HfTe (P4/nmm, tetragonal) was studied in the bands' velocities (r2SCAN, with PBEsol's spin-orbit correction), where its Drude plasma frequency from r2SCAN, SOC-corrected where applicable equals 2.00 eV.
Within the bands' velocities (r2SCAN, with PBEsol's spin-orbit correction), LuZr2N3 (P-3m1) (spin-orbit: if heavy) is found to have a Drude plasma frequency from r2SCAN, SOC-corrected where applicable of 6.02 eV.